{"formula": "defect chalcopyrite zinc thiogallate", "xc": "GW (G0W0 from r2SCAN)", "calculated bandgap [eV]": 3.99}
{"formula": "perovskite FeMn₂SbO₆", "xc": "r2SCAN+U", "absolute local spin moment on Mn including SOC [Bohr magnetons]": 4.20, "absolute local spin moment on Fe including SOC [Bohr magnetons]": 3.99}
{"formula": "yttrium niobate", "sg": "P2/c, monoclinic", "case": "mobile holes (h⁺)", "xc": "r2SCAN + SOC", "thermoelectric power (TEP) at 900 K with doping of 1e+18 per cubic centimetre [uV/K]": 808, "thermoelectric power (TEP) at 900 K with doping of 1e+19 per cubic centimetre [uV/K]": 610, "thermoelectric power (TEP) at 900 K with doping of 1e+20 per cubic centimetre [uV/K]": 414, "thermoelectric power (TEP) at 900 K with doping of 1e+21 per cubic centimetre [uV/K]": 234}
{"formula": "MgFeC₂O₆", "sg": "P-1, triclinic", "xc": "r2SCAN+U", "specific isochoric heat capacity c_v at T = 298 K [J/(g K)]": 0.758}
{"formula": "Bi₂Y₄S₉", "sg": "P-3c1, trigonal", "xc": "r2SCAN+rVV10", "C11 [GPa]": 110, "C12 [GPa]": 65.2, "C13 [GPa]": 56.1, "C33 [GPa]": 91.4, "C44 [GPa]": 30.1, "C14 [GPa]": -3.3}
{"formula": "InTl₃At₄", "sg": "I4/mmm, tetragonal", "xc": "r2SCAN + SOC", "VB spin splitting [meV]": 0.00, "k-linear spin-splitting coefficient of the valence band [eV Å]": 0.00, "conduction-band spin splitting [meV]": 0.00, "spin-splitting coefficient α for conduction electrons [eV Å]": 0.00}
{"formula": "InLaBa₂O₅", "sg": "Cmc2₁, orthorhombic", "xc": "r2SCAN", "index of refraction for a-polarized light": 2.068, "n_b": 2.061, "n (E ∥ c)": 1.979}
{"formula": "yttrium orthoaluminate", "sg": "Cmcm, orthorhombic", "case": "(110) slab, AlO termination above Y₂AlO₃", "xc": "r2SCAN", "E_surf [J m-2]": 1.29}
{"formula": "Mo₇Si₁₆PO₄₇N", "sg": "P1, triclinic", "xc": "r2SCAN+U", "remark": "the magnetic order is undecided", "net spin moment [μB/atom]": 0.03}
{"formula": "CoZnPb₂O₆", "sg": "R3, rhombohedral", "xc": "r2SCAN+U", "Zn–O nearest-neighbor distance [Å]": 2.03, "Co–O nearest-neighbor distance [Å]": 2.04, "Pb–O nearest-neighbor distance [Å]": 2.14}
{"formula": "Sb₄Se₃", "sg": "Pnma, orthorhombic", "xc": "HSE06+D3", "maximum phonon frequency ω_max at Γ (HSE06, no NAC) [cm⁻¹]": 225, "fraction of the total IR intensity in the strongest line (HSE06) [%]": 16, "maximum IR mode intensity calculated with HSE06 [km/mol per formula unit]": 198, "HSE06 total integrated infrared absorption intensity per unit volume [km/mol per Å³]": 6.02}
{"formula": "monoclinic ScAl₃N₄ (010) [wurtzite (11-20)] covered by monoclinic AlGa₃N₄ (010) [wurtzite (11-20)]", "xc": "r2SCAN+rVV10 with HSE06 band edges", "valence band offset E_v(AlGa₃N₄) − E_v(ScAl₃N₄) [eV]": 0.521, "conduction band offset E_c(AlGa₃N₄) − E_c(ScAl₃N₄) [eV]": -0.786}